First-principles data

Hg₂IrF₆ (P4₂/mnm) was studied in r²SCAN+rVV10, where its shortest Ir–F bond length equals 1.90 Å and its shortest Hg–F bond length equals 2.37 Å. A Ru atom occupying a Ti lattice site (7-fold site) in Ti₅Se₄ (I4/m) (1 in every 15 substituted) was studied in HSE06 (remark: doubtful: it includes the strain energy of another functional's geometry), where its substitution energy E_sub equals 1.16 eV. Within HSE06, a chemically disordered alloy of AgIn(Te₁₋ₓSₓ)₂ (x = 0.625) (I4̄2d) is found to have a theoretical fundamental gap including spin–orbit effects of 1.06 eV and a theoretical band gap bowing parameter of 0.68 eV. A W atom occupying an Al lattice site in alpha-aluminum oxide (R3̄c) was studied in HSE06, where its PL band width W(300 K) for hole capture by the 0 state equals 0.77 eV. Ag₇Te₂Se₂ (Cm) was studied in r2SCAN, where its plasma frequency ω_p equals 2.24 eV, its √⟨v_F²⟩ equals 3.31 ×10⁵ m/s, its product of resistivity and mean free path equals 34.5 ×10⁻¹⁶ Ω m², its smallest principal plasma frequency equals 1.14 eV, its highest plasma frequency ω_p in any direction equals 2.79 eV and its ρ × λ (best axis) equals 22.4 ×10⁻¹⁶ Ω m². Within r2SCAN, Ge₂B₂O₅ (P1) (temperature: 600 K) is found to have a median mean free path of heat-carrying phonons of 20 nm, a median group speed of heat-conducting phonon modes of 3.0 km s⁻¹ and a median τ of heat-carrying phonons of 5.4 ps. Within r2SCAN, CaMg₅As₄ (P3̄m1) (temperature: 300 K) is found to have a 50% quantile of the κ_L-weighted phonon frequency distribution for a 100 nm grain size of 85 cm^-1 and a 90% quantile of the κ_L-weighted phonon frequency distribution for a 100 nm grain size of 184 cm^-1. ordered Mg₀.₂₅Cd₀.₇₅S₀.₇₅Se₀.₂₅ (Cm) was studied in r2SCAN, where its V/N equals 25.5 Å^3/atom.